1. CsNaHfO3 (Cmcm): HSE06 calculated direct band gap 5.55 eV, calculated fundamental gap including spin–orbit effects 5.41 eV, calculated E$_{g}$^dir (with SOC) 5.55 eV
2. Br$_{2}$Pb$_{3}$Po$_{2}$ (C2/m): HSE06 calculated direct band gap 1.21 eV, calculated fundamental gap including spin–orbit effects 0.07 eV, calculated E$_{g}$^dir (with SOC) 0.16 eV